Calculated properties

Crystal; Symmetry; Functional; Effective electron mass m_n* in the direction of lowest mass [m_0]; m*_e along the heaviest axis [m_0]; Electron DOS mass [m_0]; Energy separation to the next conduction band at the CBM [eV]; Minimum energy separation to the next conduction band for states near the CBM [eV]; Lowest hole effective mass in any crystal direction [m_0]
KLiAl2Sb2; P3m1; r2SCAN meta-GGA; 0.24; 2.29; 2.10; 0.52; 0.09; 0.16